Computed values

hexagonal MoRu3 (space group P6_3/mmc, hexagonal)
functional: r2SCAN
mean coefficient of linear thermal expansion at 1000 K: 7.6 ppm/K
mean coefficient of linear thermal expansion at 1300 K: 7.7 ppm/K